DFT results

## K4TiVF10 in C2/m
MACE-MPA-0 (machine-learned potential) results
unit cell volume (32 atoms): 575.6 Å³

## Fe5NiPt2 in Pbam
r2SCAN results
unit cell volume (Z = 2): 205.8 Å³

## Pt2Ge3 in Pnma
r2SCAN results
unit cell volume: 352.0 Å³
number of atoms in the cell: 20

## RbMgCrBr6 in P312
PBEsol results
unit cell volume: 294.3 Å³
number of formula units Z: 1

## MgLa2SiO6 in R-3
PBEsol results
unit cell volume (hexagonal axes): 328.9 Å³
number of formula units Z: 3

## RuSi2O7 in P-1
r2SCAN+rVV10 results
unit cell volume (80 atoms): 1038 Å³

## K2ZnSn2Se6 in P4/ncc
r2SCAN+D4 results
unit cell volume (44 atoms): 1319 Å³

## RbGeB3O7 in Pna21
r2SCAN results
unit cell volume (48 atoms): 621.6 Å³
volume per atom: 12.95 Å³

## Rb2BaNi2O5 in Cmcm
r2SCAN+U results
unit cell volume (Z = 4): 722.0 Å³
volume per atom: 18.05 Å³

## YSc2InN4 in C2/m
MACE-MPA-0 (machine-learned potential) results
unit cell volume (16 atoms): 202.6 Å³
volume per atom: 12.66 Å³

## AuAl in Cmcm
PET-MAD-S 1.6 (machine-learned potential) results
unit cell volume (Z = 4): 135.8 Å³

## Cu4InGaAl2S8 in Amm2
PBEsol results
unit cell volume: 604.3 Å³
number of formula units Z: 2
volume per atom: 18.89 Å³

## SrHfO3 in Pnma
PET-MAD-S 1.6+D3(BJ) (machine-learned potential) results
unit cell volume: 270.6 Å³
number of formula units Z: 4

## Li2CoCrF7 in C2/m
PBE+U results
unit cell volume: 533.7 Å³
number of formula units Z: 4
volume per atom: 12.13 Å³

## Tb6ErTe8 in Fm-3m
r2SCAN results
unit cell volume (60 atoms): 1858 Å³

## Na2InNpCl6 in R3
r2SCAN+U results
unit cell volume (hexagonal axes): 878.4 Å³
number of formula units Z: 3
volume per atom: 29.28 Å³